DFT results

Calculations on HfO₂ with a crystalline MoTiN₂ overlayer, with 4.5 O/nm² at the interface with r2SCAN with HSE06 band edges (remark: a learned potential made the glass; doubtful) yield a Schottky barrier Φ_p of 2.808 eV.
Calculations on crystalline TaTiN2 on amorphous HfO2 with 4.5 O/nm² between them with r2SCAN with HSE06 band edges (remark: a learned potential made the glass; doubtful) yield a Schottky barrier Φ_p of 3.302 eV.